First-principles data

AlB5N6 (space group P-62m); rev-vdW-DF2; volume of the conventional unit cell (Z = 1) 115.1 Å³
Sn3WS8 (space group R-3m); PET-OMAD-S (machine-learned potential); volume of the conventional unit cell (hexagonal axes) 831.6 Å³; number of atoms in the cell 36
Rb6OBr2 (space group Fm-3m); r2SCAN+rVV10; volume of the conventional unit cell 1529 Å³; number of formula units Z 4; volume per atom 42.48 Å³
IrLu3O7 (space group P21/m); r²SCAN; volume of the conventional unit cell 268.6 Å³; number of formula units Z 2
Hg3ZnS4 (space group P-43m); PBEsol; volume of the conventional unit cell 190.2 Å³; number of atoms in the cell 8
SnAuYSeS2 (space group Cmcm); r2SCAN+rVV10; volume of the conventional unit cell 595.7 Å³; number of formula units Z 4
AlPO4 (space group I-4); LDA; volume of the conventional unit cell 160.8 Å³; number of atoms in the cell 12
Cu3As2O8 (space group P-1); PBEsol (remark: not the ground state); volume of the conventional unit cell 154.3 Å³; number of formula units Z 1
IrBiYSe5 (space group Pm); r2SCAN+rVV10; volume of the conventional unit cell 2040 Å³; number of atoms in the cell 80
AuRbI3 (space group C2/m); AM05; volume of the conventional unit cell (Z = 4) 850.2 Å³
Sc4PtPd2Zn (space group R-3m); r²SCAN; volume of the conventional unit cell (hexagonal axes) 431.4 Å³; number of atoms in the cell 24
ZnCo3Mn5Nb3 (space group P3m1); PBEsol; volume of the conventional unit cell 146.8 Å³; number of atoms in the cell 12